Calculated properties

Q: What does HSE06 hybrid DFT give for orthorhombic BiPbAu<sub>6</sub> (Pmm2, No. 25)?
A: The volume of the conventional unit cell (8 atoms) is 167.6 Å³.